DFT results

Mg$_{2}$NiO$_{3}$ in P$\bar{3}$m1 by DFT-PBEsol => net magnetic moment 2.00 μB per formula unit
Li$_{4}$CrMoO$_{6}$ in C2 by r2SCAN+U => total magnetization 0.00 μB per formula unit
BaZn$_{2}$As$_{2}$ in P$\bar{3}$m1 by DFT-r2SCAN => net moment per formula unit 0.00 μB
ZrMnPt$_{2}$ in P4/mmm by PBEsol+SOC (remark: another spin order may be lower) => total spin moment per formula unit 2.86 μB
In$_{6}$S$_{7}$ in P2$_{1}$/m by DFT-HSE06 => total spin moment 0.00 μB/formula unit
Fe$_{11}$Si in Cmmm by DFT-r2SCAN => total spin moment per formula unit 27.85 μB
SrSmAl4 in F-43m by DFT-r2SCAN (remark: 4f moments left out) => magnetic moment 0.00 μB/formula unit
LaYS$_{3}$ in Fddd by DFT-r2SCAN => total spin moment per formula unit 0.00 μB
Ba$_{4}$Cu$_{2}$HgZnO$_{8}$ in I4/mmm by DFT-r2SCAN => magnetic moment 0.00 μB/formula unit
Y$_{8}$N$_{7}$F in Fm$\bar{3}$m by DFT-r2SCAN => total spin moment 0.00 μB/formula unit
YZn$_{3}$GaBi$_{4}$ in Pm by r2SCAN+rVV10 => total spin moment 0.00 μB per formula unit
UNi$_{4}$Zn in F$\bar{4}$3m by DFT-r2SCAN => total spin moment 0.00 μB/formula unit
Na$_{4}$LiSc$_{3}$F$_{14}$ in C2/m by DFT-r2SCAN => net magnetic moment 0.00 μB per formula unit
Sr$_{2}$FeTaO$_{6}$ in Fm$\bar{3}$m by DFT-PBEsol (remark: not the ground state) => net magnetic moment 4.81 μB/formula unit
CoS in P6$_{3}$mc by DFT-r2SCAN => net magnetic moment 0.00 μB/formula unit
Mg$_{2}$HfO$_{4}$ in I4/mmm by DFT-HSE06 => magnetic moment 0.00 μB per formula unit
Li$_{2}$MgNb$_{4}$Ru$_{4}$Ge$_{4}$ in P$\bar{4}$2m by DFT-HSE06 => magnetic moment 0.00 μB per formula unit
Tl4OBr2 in P21/m by DFT-r2SCAN => magnetic moment 0.00 μB/formula unit
MgSe in P6$_{3}$/mmc by r2SCAN+rVV10 => total magnetic moment per formula unit 0.00 μB
Cs2Ni2PdS4 in Fmmm by r2SCAN+rVV10 => total magnetization 0.00 μB per formula unit
Ta$_{3}$MnO$_{8}$ in Cm by DFT-HSE06 (remark: not the ground state) => net magnetic moment 5.03 μB/formula unit
MnFe3Ga4 in P4/mmm by DFT-r2SCAN (remark: another spin order may be lower) => net moment per formula unit 8.83 μB
V$_{3}$W$_{2}$O$_{12}$ in Pbcn by DFT-r2SCAN => magnetic moment 2.98 μB per formula unit
CaV$_{3}$O$_{8}$ in P2$_{1}$/m by r2SCAN+U (remark: the magnetic order is undecided) => net magnetic moment 1.00 μB per formula unit
Ce1 Cu2 Ge2 in No. 139 by DFT (LDA) (remark: other calculations of this phase find no net moment) => magnetic moment 0.58 μB per formula unit
Ba1 K1 Nb2 Se6 in No. 8 by DFT (LDA) => total magnetic moment per formula unit 0.00 μB
U$_{3}$V$_{2}$O$_{11}$(SeO$_{4}$)$_{3}$ in C2 by r2SCAN+D4 => net moment 0.00 μB/formula unit
NpPt in Cmcm by DFT-HSE06 (remark: other calculations of this phase find no net moment) => magnetic moment 4.25 μB per formula unit
HfZrMo2O8 in C222 by DFT-r2SCAN (remark: another spin order may be lower) => total spin moment per formula unit 4.00 μB
Er3CuSiS7 in P63 by r2SCAN+rVV10 (remark: 4f moments left out) => total spin moment per formula unit 0.00 μB
MnNb$_{2}$O$_{6}$ in P4$_{2}$/mnm by DFT-HSE06 (remark: other calculations of this phase find no net moment) => total magnetization 5.00 μB per formula unit
AgZn$_{3}$InS$_{5}$ in P1 by DFT-HSE06 => total magnetic moment per formula unit 0.00 μB